{"compound": "Hf2BF2", "space_group": "P-3m1", "method": "r2SCAN+rVV10", "total magnetic moment [μB per formula unit]": 0.00}
{"compound": "Zr6FeCo5", "space_group": "Cmmm", "method": "BEEF-vdW", "total magnetic moment [μB per formula unit]": 4.91}